Simulation summary

crystal; symmetry; method; result
Ti2FeRuAl4; P-4m2, no. 115; HSE06; unit cell volume (Z = 1) 109.1 Å³
TaWMoP3; P3m1, no. 156; PBEsol; "unit cell volume 87.51 Å³; number of formula units Z 1"
MnZnAl2; I4/mmm; r2SCAN; "unit cell volume (8 atoms) 113.0 Å³; volume per atom 14.13 Å³"
monoclinic barium carbonate; -; r2SCAN; unit cell volume (10 atoms) 156.3 Å³